BaRhP [P213] by r²SCAN => theoretical density 6.56 g/cc, energy above the lowest-energy combination of other phases -122 meV atom⁻¹, crystal binding energy relative to isolated atoms 4.75 eV/atom, total DOS at the Fermi energy 0.27 per eV per atom
wurtzite GaSb [P63mc] by r2SCAN+rVV10 and r2SCAN (remark: signs depend on the cell's orientation) => piezoelectric constant d15 2.2 pC/N, piezoelectric constant d31 1.1 pC/N, piezoelectric constant d33 -2.7 pC/N
MnC12N4H8Se2Cl2 [P-1] by r2SCAN+rVV10 => C24 2.8 GPa, C25 0.0 GPa, C26 5.4 GPa, C34 8.0 GPa, C35 -4.4 GPa, C36 0.6 GPa
CoSc2Zr [Imm2] by r²SCAN => density of states at the Fermi level 0.75 per eV per atom